DFT results

- Ag$_2$Sn [I4/mmm]: r2SCAN Fermi-level DOS projected onto Ag 4d orbitals (per eV per Ag atom) 0.054, Fermi-level DOS projected onto Sn 5s orbitals (per eV per Sn atom) 0.073, Fermi-level DOS projected onto Sn 5p orbitals (per eV per Sn atom) 0.52
- ZrNi$_9$Zn$_2$ [R$\bar{3}$m]: r2SCAN Fermi-level DOS projected onto Zr 4d orbitals (per eV per Zr atom) 0.54, Fermi-level DOS projected onto Ni 3d orbitals (per eV per Ni atom) 0.83, Fermi-level DOS projected onto Zn 3d orbitals (per eV per Zn atom) 0.007